Calculated properties

r2SCAN gives Cs2KYBr6 in Fm-3m a cell volume V of 1629 Å³, a number of formula units Z of 4 and a volume per atom of 40.72 Å³.
LDA gives Cu$_2$MoSe$_4$ in P-42m a unit cell volume of 155.2 Å³ and a number of atoms in the cell of 7.
r2SCAN predicts that Hg$_2$ZnTe$_3$ in I4/mmm has a cell volume V of 321.7 Å³ and a number of formula units Z of 2.
r2SCAN predicts that ilmenite-type NaMgCl$_3$ has a volume of the unit cell (hexagonal axes, 30 atoms) of 678.0 Å³ and a volume per atom of 22.60 Å³.
r2SCAN predicts that Ca3Ag2Al7 in R-3m has a unit cell volume (hexagonal axes) of 726.5 Å³ and a number of atoms in the cell of 36.
PBEsol predicts that Ti$_3$IrN in Cmcm has a cell volume of 263.0 Å³ and a number of formula units Z of 4.
r2SCAN+rVV10 predicts that Ba$_2$Sr$_2$O(O$_2$)$_3$ in P4/mmm has a cell volume V (Z = 1) of 175.3 Å³ and a volume per atom of 15.94 Å³.
r2SCAN gives ScCo2Pt in Pm a unit cell volume (Z = 12) of 682.6 Å³.
r2SCAN+D3(BJ) predicts that In4Te2SeS in P3m1 has a volume of the unit cell of 255.4 Å³ and a number of atoms in the cell of 8.
r2SCAN predicts that Sr2Al3Si in Pmm2 has a volume of the unit cell (6 atoms) of 159.8 Å³.
PET-OMat-S (machine-learned potential) gives CoCu in Pm-3m a unit cell volume of 22.66 Å³ and a number of formula units Z of 1.
optB86b-vdW predicts that Y$_2$C electride in R-3m has a unit cell volume (hexagonal axes) of 202.4 Å³ and a number of atoms in the cell of 9.
r2SCAN+U predicts that Li$_4$Mn$_3$Ti$_5$O$_{16}$ in Pm has a unit cell volume (Z = 1) of 299.0 Å³.
PET-OMat-S (machine-learned potential) predicts that A15 Cr$_3$Rh in Pm-3n has a unit cell volume (Z = 2) of 99.08 Å³.
r2SCAN predicts that CaBeVN$_3$ in P2$_1$ has a unit cell volume of 135.2 Å³ and a number of atoms in the cell of 12.
r2SCAN gives BaNiAs in P6$_3$/mmc a unit-cell volume (12 atoms) of 286.9 Å³ and a volume per atom of 23.91 Å³.